First-principles data

DFT (r2SCAN) run on YZrCu6 in Pmm2, orthorhombic finished: cell volume = 121.7 Å³, number of atoms in the cell = 8
r2SCAN+rVV10 run on KSnP in P63mc, hexagonal finished: unit cell volume = 174.2 Å³, number of formula units Z = 2
DFT-PBE run on Si5C2N4 in P31m, trigonal finished: conventional cell volume = 120.0 Å³, number of atoms in the cell = 11
vdW-DF-C09 run on WSnS3Te in P21/m, monoclinic finished: conventional cell volume (Z = 2) = 270.7 Å³
r2SCAN+U run on high-temperature clinopyroxene LiCrSi2O6 finished: unit-cell volume (40 atoms) = 408.4 Å³
DFT-PBEsol run on magnetite (Fe3O4) in Fd-3m finished: unit-cell volume = 564.9 Å³, number of atoms in the cell = 56
r2SCAN+rVV10 run on ZrNbAlC in P-6m2, hexagonal finished: cell volume V (Z = 2) = 125.7 Å³, volume per atom = 15.71 Å³
DFT-PBEsol run on Sc3AlN4 in C2/m, monoclinic finished: volume of the conventional unit cell = 168.4 Å³, number of formula units Z = 2
DFT (r2SCAN) run on SrCaTiO4 in I4mm finished: cell volume (14 atoms) = 182.0 Å³
DFT (r2SCAN) run on LaAgAl3 in I4mm, tetragonal finished: unit cell volume (Z = 2) = 210.8 Å³
DFT (r2SCAN) run on B4P3Sb in Amm2, orthorhombic finished: unit-cell volume (16 atoms) = 210.8 Å³
DFT (r2SCAN) run on SrNiAgZn2 in Cmcm finished: cell volume = 393.3 Å³, number of formula units Z = 4, volume per atom = 19.66 Å³
DFT-PBE run on wurtzite CdS in P63mc, hexagonal finished: cell volume = 106.2 Å³, number of formula units Z = 2
MEAM (force field) run on beta-Zr in Im-3m, cubic finished: unit cell volume = 45.89 Å³, number of atoms in the cell = 2
DFT-PBEsol run on MgAuGa in I-4m2, tetragonal finished: cell volume = 125.2 Å³, number of formula units Z = 2, volume per atom = 20.87 Å³
DFT-PBEsol run on Sr2GeO2Te2 in C2/m, monoclinic finished: cell volume V (Z = 2) = 316.2 Å³
SevenNet-0 (machine-learned potential) run on ZnGaAlS3O in P1, triclinic finished: conventional cell volume (7 atoms) = 136.0 Å³, volume per atom = 19.43 Å³
hybrid DFT (HSE06) run on CuIn2S3I in Cm, monoclinic finished: volume of the unit cell = 369.9 Å³, number of formula units Z = 2
MACE-MPA-0+D3(BJ) (machine-learned potential) run on ScSb3Se4Te2 in R3m, rhombohedral finished: unit cell volume (hexagonal axes, Z = 3) = 816.9 Å³
GFN1-xTB (tight binding) run on InB4N3P2 in Cm, monoclinic finished: unit cell volume (20 atoms) = 203.7 Å³
r2SCAN+rVV10 run on Hg2CdCl2F4 in P-3m1, trigonal finished: volume of the unit cell = 156.1 Å³, number of formula units Z = 1
SevenNet-l3i5 (machine-learned potential) run on tetragonal CsAuI3 finished: cell volume V (Z = 4) = 887.0 Å³, volume per atom = 44.35 Å³
DFT-PBE run on witherite (BaCO3) finished: unit cell volume = 318.8 Å³, number of atoms in the cell = 20
DFT (LDA) run on VZnGa2 in I-4m2, tetragonal finished: conventional cell volume (Z = 2) = 109.2 Å³
DFT-PBE run on Ga2S3 in R-3c finished: unit cell volume (hexagonal axes, 30 atoms) = 565.2 Å³
DFT-PBEsol run on In4PBi3 in P-43m, cubic finished: unit cell volume (Z = 1) = 275.2 Å³
rev-vdW-DF2 run on Rh3Pt in Pm-3m, cubic finished: unit-cell volume = 57.35 Å³, number of atoms in the cell = 4, volume per atom = 14.34 Å³
DFT-PBEsol run on Gd2Fe2I in P63/mmc, hexagonal finished: unit cell volume = 224.3 Å³, number of formula units Z = 2
r2SCAN+rVV10 run on InSbSe in C2/m, monoclinic finished: unit-cell volume = 338.6 Å³, number of formula units Z = 4
r2SCAN+D4 run on GaVO4 in C2221, orthorhombic finished: unit-cell volume = 391.7 Å³, number of formula units Z = 4
r2SCAN+D3(BJ)-ATM run on FrRbO4 in C2/m, monoclinic finished: unit-cell volume = 253.6 Å³, number of atoms in the cell = 12, volume per atom = 21.13 Å³
DFT (r2SCAN) run on BaPd2Zn9 in I41/amd, tetragonal finished: volume of the unit cell = 805.9 Å³, number of formula units Z = 4